According to GGA-PBEsol, HfTi3Si2Ge2 (Pm) has a volume of the unit cell of 125.5 Å³, a number of atoms in the cell of 8 and a volume per atom of 15.69 Å³.
At the GGA-PBEsol level, TiNbCo4 (F-43m) shows a volume of the unit cell of 288.6 Å³ and a number of atoms in the cell of 24.